Computed values

1. La$_3$AtO$_7$ in Cmcm: HSE theoretical minimum direct band gap 2.99 eV, theoretical SOC-corrected band gap 2.02 eV, theoretical minimum vertical band gap in the presence of SOC 2.18 eV
2. HfPd in Pm-3m: r²SCAN unscreened Drude ħω_p 6.54 eV, lowest bulk plasmon energy 11.88 eV, negative of the ratio of the real to the imaginary part of the permittivity at 633 nm 1.0, total solar absorptance of an opaque surface 33 %, light transmittance τ$_v$ of a 10 nm layer 48 %, average interband ε₂ between 800 and 2500 nm 28
3. Sr$_2$RuIO$_6$ in P$\bar{1}$: r²SCAN (remark: the magnetic order is undecided) maximum local magnetic moment 1.30 μ_B, saturation magnetization 0.08 T, magnitude of the spin polarisation of the Fermi-level density of states 71 %, min(E$_{non}$-FM) − E$_{FM}$ -45 meV per magnetic atom
4. Sn$_4$SI$_6$ in C2/m: r2SCAN+rVV10 shifted to the HSE06 gap RI (long-wavelength limit) 2.81, high-frequency dielectric constant 7.88, refractive index at 589 nm 3.21, long-wavelength refractive-index anisotropy 0.142, birefringence at 589 nm 0.218, photon energy at which the direct absorption coefficient reaches 1 μm⁻¹ 2.43 eV
5. silver magnesium fluoride (Ag$_7$MgF$_{12}$) in R$\bar{3}$: r²SCAN magnetic moment 0.15 Bohr magnetons per atom
6. Li3CrCl6 in R-3: r2SCAN+U lithium electric field gradient (V$_{zz}$) -0.035 ×10²¹ V/m², EFG asymmetry (Li) 0.64, Li NQCC (absolute value) 0.034 MHz, highest-frequency Li NQR line 0.018 MHz
7. Ag2SiTe2Se in Cmc21: r2SCAN+rVV10 G-modulus 13.2 GPa, E-modulus 36.3 GPa, ν 0.38, ρ 5.74 g/cc, bulk modulus under hydrostatic loading 48.8 GPa, elastic anisotropy (universal index) 0.26
8. Cs$_3$OI in Pm$\bar{3}$m: GGA-PBEsol ρ 4.589 g/cc, ⟨d$_{NN}$⟩ 3.145 Å, a-axis length 5.809 Å, mean distance d$_{avg}$ of the 2 nearest atoms from the Cs site 2.904 Å
9. Ca2RuSi2 in C2/m: r²SCAN single-crystal elastic constant C11 77.0 GPa, single-crystal elastic constant C12 45.1 GPa, single-crystal elastic constant C13 34.6 GPa, single-crystal elastic constant C22 151 GPa, single-crystal elastic constant C23 38.4 GPa, single-crystal elastic constant C33 165 GPa
10. Sc-Co-Pt-In compound Sc$_5$Co$_2$PtIn$_2$ in P4/mbm: r²SCAN saturation magnetization 0.041 T, spin polarization P at the Fermi energy -25 %
11. CuUCl5 in C2/c: r2SCAN+U saturation magnetization 0.11 T
12. calcium magnesium arsenide (CaMg$_2$As$_2$) in P$\bar{3}$m1, electron trapped by its own lattice distortion: r²SCAN (remark: no self-trapped carrier was found) energy gain of the trapped state over the delocalized state 0.00 eV
13. sodium iron oxide (NaFeO$_2$) in P4$_1$2$_1$2: r2SCAN + spin-orbit coupling magnetocrystalline anisotropy K -0.023 MJ/m³, magnetocrystalline energy -0.0079 meV per magnetic atom
14. Ti-Pt-Ag compound Ti$_4$PtAg in P4/mmm: MACE-MPA-0 (machine-learned potential) lowest q = 0 optical phonon frequency ν$_{opt}$ (minus sign if imaginary) 82.75 1/cm
15. MgGa2GeN4 in I-42m: r²SCAN Ga NQCC (absolute value) 5.26 MHz, highest-frequency Ga NQR line 2.63 MHz, germanium electric field gradient (V$_{zz}$) -2.25 ×10²¹ V/m², EFG asymmetry (Ge) 0.00, Ge NQCC (absolute value) 10.7 MHz, highest-frequency Ge NQR line 1.78 MHz
16. MnCoTe2 in P-4m2, sheet, 1 layer: r2SCAN+rVV10 magnetic moment 1.35 Bohr magnetons per atom
17. olivine-type LiNiAsO$_4$: r2SCAN+U electron effective mass along [001] 0.44 m_0, effective mass of electrons along the crystallographic a axis 0.49 m_0, effective mass of electrons along the crystallographic b axis 0.53 m_0
18. molybdenum cobalt silicide (MoCoSi) in Pnma: r²SCAN G-modulus 120 GPa, E-modulus 310 GPa, ν 0.29, ρ 8.13 g/cc, bulk modulus under hydrostatic loading 250 GPa, elastic anisotropy (universal index) 0.65
19. CuCo2S4 in Fd-3m: r²SCAN copper electric field gradient (V$_{zz}$) 0.00 ×10²¹ V/m², cobalt electric field gradient (V$_{zz}$) -2.52 ×10²¹ V/m², EFG asymmetry (Co) 0.00, Co NQCC (absolute value) 25.6 MHz, highest-frequency Co NQR line 5.48 MHz, sulfur electric field gradient (V$_{zz}$) 0.43 ×10²¹ V/m²
20. Sc-Hf-In compound Sc$_6$HfIn in P4/mmm: r²SCAN mean Bader basin volume V$_{Bader}$ of Sc 17.2 Å³, mean Bader basin volume V$_{Bader}$ of Hf 44.7 Å³, mean Bader basin volume V$_{Bader}$ of In 40.9 Å³
21. In3HfF7 in Cm, electrons: HSE06 + spin-orbit coupling thermopower S with 1e+18 carriers/cm³ at 900 K -651 μV K⁻¹, thermopower S with 1e+19 carriers/cm³ at 900 K -453 μV K⁻¹, thermopower S with 1e+20 carriers/cm³ at 900 K -258 μV K⁻¹, thermopower S with 1e+21 carriers/cm³ at 900 K -97 μV K⁻¹
22. LaPdSb2 in P4/nmm, (101) surface, ending in Sb over PdSb: r2SCAN+rVV10 perpendicular relaxation of the outermost antimony atoms away from the slab's central plane 0.15 Å
23. Ba-Ga-Al compound Ba$_3$Ga$_2$Al$_3$ in P6$_3$/mmc: r²SCAN a-axis resistivity at 300 K 84 micro-ohm cm, c-axis resistivity at 300 K 130 micro-ohm cm
24. Ta5CrMn4 in P4/mmm: r²SCAN G-modulus 121 GPa, E-modulus 310 GPa, ν 0.29, ρ 13.7 g/cc, bulk modulus under hydrostatic loading 242 GPa, elastic anisotropy (universal index) 0.37